## tetragonal Cu₂HfPd₉ in #123
r²SCAN results
B_0: 179 GPa

## Cs3CaIn3I8 in R-3m
r2SCAN+rVV10 results
calculated direct band gap: 3.18 eV
calculated band gap in the presence of spin-orbit coupling: 2.83 eV